r2SCAN run on Y-Sc-Zn-Sn compound YScZn2Sn2 [#194] finished: resistivity × MFP, worst axis = 75.7 ×10⁻¹⁶ Ω m²